Simulation summary

At the DFT (r2SCAN) level, triclinic AlAg₂AsS₄ (P1, triclinic) shows a largest Pockels coefficient of 16.2 pm/V, a largest n3r of 280 pm/V and a largest n3r over the permittivity along the field of 22.7 pm/V.